[DFT (r2SCAN)] PbGe (space group No. 186) (remark: metallic, and in good metals electrons carry most of the heat; the lattice part leaves out scattering by electrons, so may be too high): lowest zone-centre optic mode frequency (negative when imaginary) = 24.05 1/cm, mean phonon thermal conductivity κ_ph at a temperature of 300 K = 15.06 W m⁻¹ K⁻¹, phonon thermal conductivity perpendicular to the c-axis at 300 K = 14.89 W m⁻¹ K⁻¹, average κ_L at 300 K (isotopically pure) = 15.57 W m⁻¹ K⁻¹